* La$_2$AgIn$_3$ (space group P3m1, no. 156), 1.5 GPa: DFT (PBEsol) lowest optical phonon at the zone centre (negative if imaginary) 79.38 cm⁻¹
* FeCo3Pd2 (space group P2/m): PET-OMat-S (machine-learned potential) lowest optical phonon at the zone centre (negative if imaginary) 75.66 cm⁻¹
* Mo$_2$P$_3$ (space group P-6m2, no. 187), (0001) biaxial strain, ε$_∥$ = +2.25%, ε$_⊥$ = 0: HISS lowest optical phonon at the zone centre (negative if imaginary) 152.3 cm⁻¹
* Cd$_2$GaPN$_4$ (space group Pmn2$_1$, no. 31): DFT (PBEsol) lowest optical phonon at the zone centre (negative if imaginary) 75.92 cm⁻¹
* YZr$_2$N$_3$ (space group P-3m1, no. 164): MACE-MPA-0 (machine-learned potential) lowest optical phonon at the zone centre (negative if imaginary) 113.3 cm⁻¹
* Fe$_2$Ga$_3$ (space group P-3m1, no. 164): PET-OMat-S (machine-learned potential) lowest optical phonon at the zone centre (negative if imaginary) 93.01 cm⁻¹
* SrLaAg$_2$Ga$_2$ (space group P-3m1, no. 164), +2.4% uniaxial deformation along [11-20], cell otherwise fixed: PET-OMAD-S (machine-learned potential) lowest optical phonon at the zone centre (negative if imaginary) 66.19 cm⁻¹
* BaBiO$_2$Cl (space group I4mm, no. 107): DFT (PBEsol) lowest optical phonon at the zone centre (negative if imaginary) 73.54 cm⁻¹, mean electronic relative permittivity 4.841, long-wavelength refractive index (mean over directions) 2.200, birefringence (extraordinary less ordinary index) -0.234
* NiB (space group Cmcm, no. 63), -4.5% uniaxial strain parallel to [010]: MACE-MPA-0 (machine-learned potential) lowest optical phonon at the zone centre (negative if imaginary) 211.4 cm⁻¹
* SrCu$_2$O$_3$ (space group Pmmn, no. 59), -0.5% uniaxial strain parallel to [001]: MACE-MPA-0 (machine-learned potential) lowest optical phonon at the zone centre (negative if imaginary) 16.48 cm⁻¹
* Mg2ZrCu (space group P4/mmm): SevenNet-0 (machine-learned potential) (remark: doubtful: it relaxed to a cell whose proportions differ from the given one's by over 8%) lowest optical phonon at the zone centre (negative if imaginary) 69.79 cm⁻¹
* ordered Hg$_{0.5}$Zn$_{0.5}$SnAs$_2$ (space group I-4, no. 82), lattice parameters set to HgZnSn$_2$Sb$_4$ values: PET-OMAD-S (machine-learned potential) lowest optical phonon at the zone centre (negative if imaginary) 38.24 cm⁻¹
* Na2ThBr2I4 (space group C2/m): PET-MAD-S 1.6 (machine-learned potential) lowest optical phonon at the zone centre (negative if imaginary) 26.35 cm⁻¹
* HfCu$_4$Ga (space group F-43m, no. 216): hybrid DFT (HSE06) lowest optical phonon at the zone centre (negative if imaginary) 77.21 cm⁻¹
* NiAs-type AlAs, (0001) biaxial strain, ε = +1.2%: DFT (PBEsol) lowest optical phonon at the zone centre (negative if imaginary) 159.7 cm⁻¹
* Cs$_2$KCl$_3$ (space group P-3m1, no. 164): PET-MAD-S 1.6 (machine-learned potential) lowest optical phonon at the zone centre (negative if imaginary) 44.72 cm⁻¹
* ordered ZrSSe$_{0.5}$Te$_{0.5}$ (space group P3m1, no. 156): DFT (LDA) lowest optical phonon at the zone centre (negative if imaginary) 30.17 cm⁻¹
* Cu$_2$MgSiS$_3$Te (space group Cm, no. 8): DFT (PBEsol) lowest optical phonon at the zone centre (negative if imaginary) 58.05 cm⁻¹
* BaRhCl$_6$ (space group R-3m, no. 166): DFT (r2SCAN) lowest optical phonon at the zone centre (negative if imaginary) -39.47 cm⁻¹
* W2RhAg (space group I4/mmm): hybrid DFT (HSE06) lowest optical phonon at the zone centre (negative if imaginary) 94.09 cm⁻¹
* Sc$_2$YAl$_2$N$_5$ (space group R3m, no. 160), (0001) biaxial strain, ε = -1.5%: hybrid DFT (HSE06) lowest optical phonon at the zone centre (negative if imaginary) 116.5 cm⁻¹
* Li2BeSnSe4 (space group I-4): DFT (r2SCAN) lowest optical phonon at the zone centre (negative if imaginary) 77.47 cm⁻¹, mean electronic relative permittivity 5.523, long-wavelength refractive index (mean over directions) 2.350, birefringence (extraordinary less ordinary index) 0.106
* ordered ZnS$_{0.75}$Te$_{0.25}$ (space group R3m, no. 160), -3% uniaxial strain parallel to [0001]: DFT (PBEsol) lowest optical phonon at the zone centre (negative if imaginary) 37.44 cm⁻¹
* Ge$_5$Si$_2$C (space group Cmm2, no. 35), 4 GPa: hybrid DFT (HSE06) lowest optical phonon at the zone centre (negative if imaginary) 91.13 cm⁻¹
* Co$_6$HfTiNbSi$_6$ (space group Fmm2, no. 42): PET-OMat-S (machine-learned potential) lowest optical phonon at the zone centre (negative if imaginary) 97.77 cm⁻¹
* ordered In$_{0.5}$Al$_{0.5}$MoO$_4$ (space group P-3m1, no. 164), (0001) biaxial strain, ε = +0.5%: DFT (r2SCAN) lowest optical phonon at the zone centre (negative if imaginary) 33.28 cm⁻¹, mean electronic relative permittivity 3.486, long-wavelength refractive index (mean over directions) 1.867, birefringence (extraordinary less ordinary index) -0.094
* CsHSe (space group P2$_1$/m, no. 11): SG4 lowest optical phonon at the zone centre (negative if imaginary) 17.52 cm⁻¹
* LiTiPtTl (space group F-43m, no. 216): DFT (PBEsol) lowest optical phonon at the zone centre (negative if imaginary) 140.2 cm⁻¹, mean electronic relative permittivity 23.00, long-wavelength refractive index (mean over directions) 4.795, birefringence (extraordinary less ordinary index) 0.000
* HfW$_2$Si$_2$C$_5$ (space group R3m, no. 160): PET-OMat-S (machine-learned potential) lowest optical phonon at the zone centre (negative if imaginary) 38.82 cm⁻¹
* Pt2AuTe3 (space group P-3m1): PET-MAD-S 1.6 (machine-learned potential) lowest optical phonon at the zone centre (negative if imaginary) 44.69 cm⁻¹
* Zn8SeTe7 (space group P3m1), -3% biaxial strain in the (10-10) plane: hybrid DFT (HSE06) lowest optical phonon at the zone centre (negative if imaginary) 19.92 cm⁻¹
* Hg4ZnSeTe4 (space group R3m): SevenNet-l3i5 (machine-learned potential) lowest optical phonon at the zone centre (negative if imaginary) 16.01 cm⁻¹